CsRbMnF$_{6}$ (F$\bar{4}$3m, no. 216) / r2SCAN+U / mean local plus induced spin moment per Mn atom 3 Bohr magnetons
Ni$_{5}$PtB$_{6}$ (Cm, no. 8) / PBEsol / wavenumber of the lowest-lying optical phonon at the Brillouin zone centre (negative if imaginary) 132.8 cm^-1